Cu2HfSeS2 in P21/m was studied in PET-MAD-S 1.6 (machine-learned potential), where its average volume per atom equals 20 A^3/atom.

Within r²SCAN, Co2ZnC in R-3m is found to have an average volume per atom of 10 A^3/atom.